Q: What does GGA-PBEsol give for Sn3SeTe2 (No. 164)?
A: The cell volume V is 176.5 Å³, the number of formula units Z is 1 and the volume per atom is 29.41 Å³.

Q: What does PET-OMAD-S (machine-learned potential) give for half-Heusler NbRuSb (F-43m)?
A: The cell volume V (Z = 4) is 229.5 Å³.

Q: What does DFT-LDA give for beta-LiPb?
A: The cell volume V is 41.62 Å³, the number of formula units Z is 1 and the volume per atom is 20.81 Å³.

Task: estimate the r²SCAN result for MnRu5Al6 (No. 71).
Answer: cell volume V 321.6 Å³ and number of atoms in the cell 24

Q: What does PET-OMAD-S (machine-learned potential) give for Al2Se5 (I4/m)?
A: The cell volume V (Z = 2) is 329.1 Å³.

Task: estimate the SevenNet-0 (machine-learned potential) result for MgTiAg4 (No. 65).
Answer: cell volume V 215.6 Å³ and number of formula units Z 2

Q: What does r2SCAN+U give for Cs3TlMo2(SO4)6 (No. 147)?
A: The cell volume V is 580.0 Å³, the number of formula units Z is 1 and the volume per atom is 16.11 Å³.

Task: estimate the GGA-PBEsol result for AgBC4N4 (No. 215).
Answer: cell volume V 183.7 Å³, number of atoms in the cell 10 and volume per atom 18.37 Å³

Task: estimate the GGA-PBE result for NiPt3Pd2Au2 (Fmm2).
Answer: cell volume V 501.2 Å³, number of formula units Z 4 and volume per atom 15.66 Å³

Task: estimate the r²SCAN result for HfPtGe (No. 189).
Answer: cell volume V (9 atoms) 152.2 Å³

Q: What does HSE give for Sr4Cu4BiSb3 (No. 44)?
A: The cell volume V (24 atoms) is 641.7 Å³.

Task: estimate the HSE result for CuZn2GaS4 (No. 82).
Answer: cell volume V 311.1 Å³ and number of formula units Z 2

Q: What does GGA-PBE give for Cu (Fm-3m)?
A: The cell volume V (4 atoms) is 47.52 Å³.

Q: What does MACE-MPA-0 (machine-learned potential) give for PdNiGe2 (Pmc21)?
A: The cell volume V is 120.5 Å³ and the number of atoms in the cell is 8.

Q: What does GGA-PBEsol give for IrCo2NiGa4 (No. 166)?
A: The cell volume V (hexagonal axes) is 294.3 Å³ and the number of atoms in the cell is 24.

Q: What does PET-OMat-S (machine-learned potential) give for Rh7Ni (No. 71)?
A: The cell volume V (16 atoms) is 219.7 Å³ and the volume per atom is 13.73 Å³.

Q: What does r²SCAN give for TbCo12B6 (No. 166)?
A: The cell volume V (hexagonal axes, Z = 3) is 556.3 Å³ and the volume per atom is 9.760 Å³.

Q: What does r²SCAN give for ThPoO (P4/nmm)?
A: The cell volume V is 156.5 Å³ and the number of atoms in the cell is 6.

Q: What does HSEsol give for CaCu5-type LaNi5?
A: The cell volume V is 82.80 Å³ and the number of formula units Z is 1.

Task: estimate the HSE result for Na2ZnSiO4 (No. 7).
Answer: cell volume V (16 atoms) 201.8 Å³

Q: What does r²SCAN give for Li4NiRh3O8 (R-3m)?
A: The cell volume V (hexagonal axes, Z = 3) is 442.6 Å³.

Q: What does GGA-PBEsol give for ordered In0.5Ga0.25Al0.25Sb0.5As0.5 (No. 8)?
A: The cell volume V is 454.5 Å³ and the number of atoms in the cell is 16.

Q: What does vdW-DF-C09 give for ordered Mg0.5Zn0.5S0.5Se0.5 (No. 186)?
A: The cell volume V (8 atoms) is 185.0 Å³.

Task: estimate the r²SCAN result for NH4PCl4 (No. 12).
Answer: cell volume V (Z = 4) 794.0 Å³